Computed values

orthorhombic Mg$_{4}$HgSe$_{2}$Te$_{3}$ [No. 44] by AM05 → hole mass (harmonic mean over directions) 0.413 m_e
monoclinic Cu$_{3}$Mo$_{2}$O$_{10}$ [No. 14] by r2SCAN → other spins edge below the valence band top 0.36 eV, other spins edge above the conduction band bottom 0.15 eV
Fe4Rh2GaSi [P-4m2] by r2SCAN → field gradient Vzz (Rh) -0.19 ×10²¹ V/m², field gradient's asymmetry (Rh) 0.64, field gradient Vzz (Ga) -0.09 ×10²¹ V/m², field gradient's asymmetry (Ga) 0.00, quadrupole coupling size (Ga) 0.360 MHz, highest NQR line (Ga) 0.180 MHz
As1 Ba6 Br3 Sb2 [C2/m, no. 12] by r2SCAN+rVV10 → mean Bader charge (Ba) 1.36 e, mean Bader charge (Sb) -1.84 e, mean Bader charge (As) -1.88 e, mean Bader charge (Br) -0.87 e
CaCoSi$_{2}$O$_{6}$ pyroxene by r2SCAN+U → rms displacement at 298 K (Si, a) 0.061 Å, rms displacement at 298 K (Si, b) 0.066 Å, rms displacement at 298 K (Si, c) 0.061 Å, rms displacement at 298 K (O, a) 0.080 Å, rms displacement at 298 K (O, b) 0.084 Å, rms displacement at 298 K (O, c) 0.078 Å
URuSb2 [P4/nmm], (100) surface, ending in URuSb2 over URuSb2 by r2SCAN → tensile surface stress averaged over directions 1.1 N/m
Cu(001) on Mo-ended MoB2(0001) (rhombohedral MoB2 structure) by r2SCAN+rVV10 → work of separation 4.17 J/m², work of adhesion (at most twice the metal's surface energy) 4.04 J/m², contact angle 0 degrees, spacing 2.11 Å
V4Ru5Cu [P4/mmm] by r2SCAN → plasma frequency 3.68 eV, rms Fermi velocity 3.35 ×10⁵ m/s, resistivity times mean free path 13.9 ×10⁻¹⁶ Ω m², lowest plasma frequency 2.27 eV, highest plasma frequency 4.21 eV, resistivity times mean free path along best axis 10.3 ×10⁻¹⁶ Ω m²
Ruddlesden-Popper strontium orthostannate [No. 139] by r2SCAN → bulk over shear modulus 1.75, longitudinal sound speed 6.23 km/s, transverse sound speed 3.55 km/s, mean sound speed 3.95 km/s, Debye temperature 478 K, minimum lattice thermal conductivity 1.2 W/(m K)
tetragonal Zr$_{4}$GeSi [No. 97] by LDA (VWN) → density of states within about 0.2 eV of the Fermi level 0.516 states/eV per atom
monoclinic Sn$_{3}$Sb$_{6}$Te$_{11}$Se [No. 8] by r2SCAN+rVV10 → calculated band gap 0.4 eV
tetragonal Li$_{2}$BaHfO$_{4}$ [No. 121] by HSE06 → calculated band gap 5.5 eV
InGaAlBAs4 [I-4], on the lattice of InGaAlBP4 by PBEsol → lowest optical phonon at the zone centre (negative if imaginary) 58.46 cm⁻¹
C24H30N4O6P2 [P-1] by r2SCAN+rVV10 → hole mass (at 22° from [110]) 17 m_e, hole mass (at 12° from [101]) 40 m_e
rhombohedral Ti$_{4}$S$_{7}$Te [No. 160] by PBEsol → lowest optical phonon at the zone centre (negative if imaginary) 91.63 cm⁻¹
trigonal YGa$_{2}$Ge$_{2}$ [No. 164] by r2SCAN → absorption of a small sphere in water (400 to 700 nm) 12 μm²/μm³, absorption of a small sphere in water (700 to 1350 nm) 4.7 μm²/μm³
In2GaSn [P4/mmm] by r2SCAN → calculated band gap 0.0 eV
anti-Ruddlesden-Popper Sr$_{4}$P$_{2}$O [No. 139], holes by HSE06+SOC → Seebeck coefficient at 900 K (doping 1e+18 per cm³) 750 μV/K, Seebeck coefficient at 900 K (doping 1e+19 per cm³) 552 μV/K, Seebeck coefficient at 900 K (doping 1e+20 per cm³) 354 μV/K, Seebeck coefficient at 900 K (doping 1e+21 per cm³) 168 μV/K
Sr2ScMoO6 [P21/c] by r2SCAN → density 5.32 g/cm³, energy above competing phases -19 meV/atom, cohesive energy 6.13 eV/atom, states at Fermi level 0.29 per eV per atom
tetragonal VWFe [No. 129] by r2SCAN → permittivity at 633 nm (ε1) 8.4, permittivity at 633 nm (ε2) 27
cubic BaNbO$_{3}$(111) on a rhombohedral YOF(0001) substrate by r2SCAN+rVV10 → shortest distance across 2.18 Å, interface dipole 1.56 eV
tetragonal Li$_{2}$Be$_{2}$PAs [No. 99] by PBEsol → formation energy -0.5 eV per atom
triclinic C$_{15}$H$_{13}$ClN$_{2}$O$_{2}$S [No. 2], Vac$_{\mathrm{C}}$, Wyckoff 2i, x = 0.24, y = 0.99, z = 0.43, at equilibrium with the decomposition phases by r2SCAN+rVV10 with HSE06 band edges (remark: further charges may be stable) → formation energy with Fermi level in mid gap 0.18 eV
tetragonal Al$_{2}$GeSe [No. 122] by SevenNet-0 (machine-learned potential) → volume 24 Å³ per atom